DFT results

* MnPS3, two-dimensional crystal: HSE03 electron affinity χ 4.5 eV
* rhombohedral BInP2 [R3m], (11-20)-oriented surface, thickness t = 3.7 Å: DFT-PBEsol surface electron affinity χ 4.3 eV
* monoclinic AlGa3N3P [Cm], (010)-oriented surface, thickness t = 6.7 Å: DFT-r2SCAN surface electron affinity χ 3.5 eV
* rhombohedral ordered Ca0.5Ba0.5S [R-3m], (11-20)-oriented surface, thickness t = 8.5 Å: WC surface electron affinity χ 2.1 eV
* BiSbSeTe2, two-dimensional crystal: WC electron affinity χ 4.6 eV
* InGaO3 [R-3], (0001) surface, 14.0 Å film: PBE+D3 surface electron affinity χ 4.0 eV
* BiSb3Se2Te4 [Cm], sheet, 2 layers: HSE06@PBE (remark: doubtful) surface electron affinity χ 4.2 eV
* HfZrO4 [Pc], (010) surface, 5.0 Å film: BLYP surface electron affinity χ 3.6 eV
* ordered MgI0.75Br1.25, two-dimensional crystal: TPSS electron affinity χ 2.4 eV
* orthorhombic Cu2O4S [Fddd], two-dimensional crystal, 3-layer slab: r²SCAN+D4 surface electron affinity χ 3.4 eV
* In4GaAs2Sb3 [R3m], (11-20) surface, 4.5 Å film: DFT-PBE surface electron affinity χ 3.7 eV